First-principles data

At the r2SCAN+rVV10 level, cubic Cs3SbTe4 in I-43m, cubic shows an effective mass of electrons of 0.56 m₀.
According to r2SCAN+rVV10, orthorhombic CoC4N2H4Cl2 in Cmmm, orthorhombic has an effective mass of electrons of 1.90 m₀.